DFT results

* Mn2NiCuSb2 [R3m]: r2SCAN Sb 5s orbital occupancy per atom 1.7, centre of gravity of the occupied Sb 5s states with respect to the Fermi energy -10.29 eV, Sb 5p orbital occupancy per atom 4.0, centre of gravity of the occupied Sb 5p states with respect to the Fermi energy -3.95 eV
* VMo3Se5Te3 [P3m1]: HSE06 (remark: doubtful: it includes the strain energy of another functional's geometry) ΔE_f -0.40 eV atom⁻¹